Simulation summary

Calculations on Si2GeSn (P-4m2, No. 115) (+2% (001) biaxial strain) with PBEsol yield a strain normal to the (001) plane of -1.693 %.
Calculations on TiSi2C3 (I-4m2, No. 119) (+2% (001) biaxial strain) with PBEsol yield a strain normal to the (001) plane of -1.767 %.
Calculations on Mg2ZnO3 (I4/mmm, No. 139) (+1.5% (001) biaxial strain) with PBEsol yield a strain normal to the (001) plane of -1.145 %.
With PBEsol, we obtain for B2AsSb (P-4m2, No. 115) (+3.6% (001) biaxial strain) a strain normal to the (001) plane of -2.113 %.
With PBEsol, we obtain for B2 YZn (Pm-3m) (+1% biaxial strain in the (001) plane) (remark: doubtful) a strain normal to the (001) plane of -1.021 %.
With PBEsol, we obtain for anatase TiO2 (-1% (001) biaxial strain) a strain normal to the (001) plane of 1.612 %.
With r²SCAN, we obtain for K2PtBr4 (P4/mmm, No. 123) (+1% (001) biaxial strain) a strain normal to the (001) plane of -0.603 %.
Calculations on BaLaCo2O6 (P4/mmm) (+1% biaxial strain in the (001) plane) with PBEsol yield a strain normal to the (001) plane of -0.964 %.
With PBEsol, we obtain for Zn2STe (P-4m2, No. 115) (-1.5% (001) biaxial strain) a strain normal to the (001) plane of 1.754 %.
Calculations on TiSi3C4 (P-4m2, No. 115) (+1% (001) biaxial strain) with PBEsol yield a strain normal to the (001) plane of -0.820 %.
Calculations on rutile GeO2 (P42/mnm) (-0.75% biaxial strain in the (001) plane) with PBEsol yield a strain normal to the (001) plane of 0.485 %.
With PBEsol, we obtain for Ge2Si (I41/amd, No. 141) (+2% (001) biaxial strain) a strain normal to the (001) plane of -1.605 %.
With r²SCAN, we obtain for Ge3Si (P-4m2, No. 115) (+3% (001) biaxial strain) a strain normal to the (001) plane of -2.164 %.
Calculations on SrPbZr2O6 (I-42m) (-1.5% biaxial strain in the (001) plane) with PBEsol yield a strain normal to the (001) plane of 0.961 %.